Task: estimate the r²SCAN result for BeSiSb₂ in I4̄2d.
Answer: V/N 24.6 Å³ per atom

Task: estimate the r²SCAN+rVV10 result for AgIn₃Te₄ in P4̄m2.
Answer: band center ε_5s − E_VBM of occupied Te states -11.21 eV, Te 5p PDOS per atom integrated over occupied states 4.4 and band center ε_5p − E_VBM of occupied Te states -2.61 eV

Q: What does HSE06 give for Rb4PtO4 in C2/m?
A: The calculated minimum direct energy gap is 1.51 eV.

Task: estimate the HSE06 + spin-orbit coupling result for electrons in Cu2InAlSe4 in I-4.
Answer: Seebeck coefficient S at T = 900 K and doping concentration 1e+18 cm⁻³ -392 μV K⁻¹, Seebeck coefficient S at T = 900 K and doping concentration 1e+19 cm⁻³ -205 μV K⁻¹ and Seebeck coefficient S at T = 900 K and doping concentration 1e+20 cm⁻³ -75 μV K⁻¹